Simulation summary

Formula, Symmetry, Functional, Result
Ca2P2S6, R-3, r2SCAN+rVV10, basal-plane hole effective mass 2.3 m0; hole effective mass along c 1.6 m0
Cs₂Ca₂Si₃O₉, #7, r2SCAN, hole mass 5° off the a-axis 12 m0; hole effective mass along [010] 29 m0
Rb₃YAc₂O₆, #12, r2SCAN, hole mass 11° off the a-axis 2.0 m0; hole effective mass along [010] 3.1 m0; effective mass of holes at 11° to the ab-plane normal 8.9 m0
NaInThCl₆, #163, r2SCAN+rVV10, basal-plane hole effective mass 1.4 m0; hole effective mass along c 0.86 m0
PrY₃V₄O₁₆, #21, r2SCAN, "hole effective mass along [010] 3.6 m0; hole effective mass along c 4.7 m0; a-axis hole mass mh,a 7.4 m0"
CsK₃Tl₂Cl₆, #12, r2SCAN+rVV10, mh* at 24° from [101̄] 2.0 m0; mh* at 18° from [101] 5.4 m0; hole effective mass along [010] 6.1 m0
MgZnS₂, #8, r2SCAN, hole effective mass along [010] 0.95 m0; effective mass of holes at 15° to the bc-plane normal 1.1 m0; hole effective mass at 15° from the c axis 1.7 m0
C9H18N2O3S, P-1, r2SCAN+rVV10, hole mass 2° off the a-axis 15 m0